Simulation summary

Cs<sub>3</sub>RbMn<sub>2</sub>Br<sub>8</sub> (P-3m1) was studied in r²SCAN+U+rVV10, where its Mn–Br nearest-neighbor distance equals 2.44 Å, its Rb–Br nearest-neighbor distance equals 3.18 Å and its Cs–Br nearest-neighbor distance equals 3.42 Å.
Within r²SCAN+U, Fe2P2O7 (P21/c) is found to have a P–O nearest-neighbor distance of 1.52 Å and a Fe–O nearest-neighbor distance of 2.02 Å.